DFT results

Calculations on Ni2Cr2Se5 [C2/c, no. 15] with r2SCAN+rVV10 yield a magnetic moment per formula unit of 0.00 μB.
With r2SCAN+U, we obtain for LiMnHP2O7 [P-1, no. 2] a magnetic moment per formula unit of 0.00 μB.